Simulation summary

| Compound | Space group | System | Functional | Remark | Result |
|---|---|---|---|---|---|
| monoclinic Sc₃Se₄ | C2/m, No. 12 | - | r²SCAN | - | average net Bader charge per Sc atom 1.73 e; average net Bader charge per Se atom -1.30 e |
| hexagonal RbNa₆Hg₄ | P6̄m2, No. 187 | - | r²SCAN | - | Fermi-level DOS projected onto Hg 5d orbitals (per eV per Hg atom) 0.005 |
| orthorhombic Ba₂HfSeS₃ | Immm, No. 71 | - | HSE06 | - | calculated E_g^dir 1.63 eV; calculated band gap with SOC 1.48 eV; calculated direct gap E_g,dir with spin-orbit coupling included 1.55 eV |
| orthorhombic Y₇C₂Sb₃ | Cmmm, No. 65 | - | r²SCAN | - | Y 4d electron count per atom (filled states) 2.1; C 2p electron count per atom (filled states) 3.3; DOS-weighted average of E − E_F over occupied C 2p states -2.66 eV; Sb 5s electron count per atom (filled states) 1.5; DOS-weighted average of E − E_F over occupied Sb 5s states -9.98 eV; Sb 5p electron count per atom (filled states) 3.8 |
| SrCo2Ge2 | I4/mmm | - | r²SCAN | - | lowest optical phonon frequency at Γ (imaginary shown as negative) 139.8 cm⁻¹ |
| c-BN(001) covered by LaRh₂ | - | - | r²SCAN | - | specific interface energy γ_i 3.34 J m-2 |
| triclinic SrCuNpO₅ | P1̄, No. 2 | - | r²SCAN | - | electron mass 17° off the [011̄] direction 1.7 m0; electron mass 4° off the [011] direction 3.7 m0 |
| K(UO2)2(C2O4)2(OH)·2H2O | P21/m | - | r²SCAN+U | - | EFG tensor eigenvalue V_zz for K 0.86 ×10²¹ V/m²; η of the EFG at K 0.85; absolute value of eQV_zz/h at the potassium nucleus 1.25 MHz; highest K NQR frequency 0.696 MHz; EFG tensor eigenvalue V_zz for U 110 ×10²¹ V/m²; η of the EFG at U 0.12 |
| Mg9GaSn2 | P4/mmm | - | r²SCAN | - | single-crystal elastic constant C11 90.3 GPa; single-crystal elastic constant C12 27.0 GPa; single-crystal elastic constant C13 25.1 GPa; single-crystal elastic constant C33 89.2 GPa; single-crystal elastic constant C44 24.2 GPa; single-crystal elastic constant C66 26.1 GPa |
| triclinic InPSeS₃ | P1, No. 1 | - | r²SCAN+rVV10 and r²SCAN | signs depend on the cell's orientation | piezoelectric modulus e31 -0.19 C/m²; piezoelectric modulus e32 0.23 C/m²; piezoelectric modulus e33 0.04 C/m²; piezoelectric modulus e34 0.04 C/m²; piezoelectric modulus e35 0.03 C/m²; piezoelectric modulus e36 -0.21 C/m² |
| Li9NS3 | Pm-3m | - | r²SCAN | - | frequency of the highest polar LO mode 559 cm⁻¹ |
| monoclinic SrMg₅Se₅S | Cm, No. 8 | - | PBEsol | - | hole effective mass (harmonic mean over directions) 0.409 m0; mixing enthalpy with respect to C2/m SrMg₅Se₆ and C2/m SrMg₅S₆ 5.660 meV per atom |
| tetragonal BeCdSi₂As₄ | I4̄, No. 82 | temperature: 600, bands: hse06, carriers: holes, doping: 19 | AMSET without the carriers' screening of phonons (r²SCAN's bands fitted to HSE06's, without spin-orbit coupling) | - | p-type carrier mobility at 600 K computed with AMSET 112 cm2/V·s; hole mobility μ_h at 600 K along the second-highest-mobility axis (AMSET) 115 cm2/V·s; Fröhlich scattering fraction for holes in the impurity-free crystal at 600 K 85 %; Fröhlich scattering rate for holes in the pristine material at 600 K 29.1 per ps; AMSET carrier mobility at a p-type doping level of 10¹⁹ cm⁻³ and T = 600 K 65 cm2/V·s; p-type conductivity at p = 10¹⁹ cm⁻³ and 600 K (AMSET) 104 S/cm |
| (100)-oriented orthorhombic Au₂Al surface | Pnnm, No. 58 | top layer a half-occupied layer of Au, then a half-occupied layer of Au and Au | r²SCAN | - | surface energy 1.20 J m-2 |
| hexagonal tantalum mononitride | P6̄m2, No. 187 | vacancy-assisted diffusion of substitutional Ag on Ta sites, WC-type | r²SCAN | - | E_m in the (0 0 1) plane 3.12 eV; highest transition-state energy among solute hops 1.62 eV; upper limit of the migration energy for three-dimensional diffusion 4.50 eV |
| tetragonal Ba₃In₂O₆ | I4/mmm, No. 139 | interstitial H atom | r²SCAN with HSE06 band edges | - | ε(+1/−1) − E_v 1.81 eV |
| tetragonal LaRhAs | I4₁md, No. 109 | - | r²SCAN | - | optical dielectric constant (real part, 633 nm) 3.1; Im(ε) at 633 nm 22 |
| hexagonal LaRh₃Ga₂ | P6/mmm, No. 191 | - | r²SCAN | - | hyperbolic bandwidth 0.00 eV; mean ε2 over 800–2500 nm (interband only, no Drude term) 33 |
| orthorhombic In₃GeO₆ | Cmc2₁, No. 36 | electron transport | r²SCAN + SOC | The undoped crystal's own electrons and holes change the coefficient by 10 μV/K or more up to 10²¹ per cm³ at 300 K, up to 10²¹ at 600 K and up to 10²¹ at 900 K, and the second set's often at heavier doping and lower temperature too. Those values, of which some even have their sign reversed, hang on the overlap, and on giving electrons and holes the same relaxation time. r2SCAN can close a real gap. HSE06 gives these bands no gap | maximum power factor per unit relaxation time (PF/τ) at room temperature 0.0031 ×10¹⁰ W/(m K² s); maximum power factor per unit relaxation time (PF/τ) at 600 K 0.034 ×10¹⁰ W/(m K² s); maximum power factor per unit relaxation time (PF/τ) at 900 K 0.082 ×10¹⁰ W/(m K² s) |
| zircon-type hafnium orthosilicate | - | La at the Hf position next to a vacancy on the O sublattice | PBE0 | - | binding energy E_b (energy cost of separating the pair) for (La_Hf–V_O)⁺² from La_Hf⁰ + V_O⁺² 0.98 eV; binding energy E_b (energy cost of separating the pair) for (La_Hf–V_O)⁺¹ from La_Hf⁻¹ + V_O⁺² 1.36 eV; binding energy E_b (energy cost of separating the pair) for (La_Hf–V_O)⁻¹ from La_Hf⁻¹ + V_O⁰ 0.65 eV; binding energy E_b (energy cost of separating the pair) for (La_Hf–V_O)⁻² from La_Hf⁻¹ + V_O⁻¹ 0.44 eV; binding energy E_b (energy cost of separating the pair) for (La_Hf–V_O)⁻³ from La_Hf⁻¹ + V_O⁻² -0.50 eV |
| hexagonal Ta₄Hg₂GaC₂ | P6₃/mmc, No. 194 | - | r²SCAN | - | mass density 14.46 g/cm3; formation energy with respect to competing phases 84 meV per atom; cohesive energy of the solid 6.05 eV per atom; electronic density of states at the Fermi level N(E_F) 0.32 per eV per atom |
| tetragonal Ti₅RuFe₄ | P4/mmm, No. 123 | - | PBEsol | - | C33 419.6 GPa; C44 77.44 GPa; Poisson's ratio ν_H in the Hill approximation 0.293; longitudinal sound speed in the polycrystalline material 6.937 km s⁻¹; polycrystalline shear wave velocity 3.752 km s⁻¹; Debye temperature from elastic wave velocities 533.4 K |
| tetragonal La₂Zr₃Ru₂SnTe | P4/nmm, No. 129 | - | r²SCAN | - | calculated energy gap 0.00 eV |
| Sc3Cu4Si4 | Immm | (121) surface | RPBE | - | DFT (RPBE) adsorption energy for H* -0.372 eV |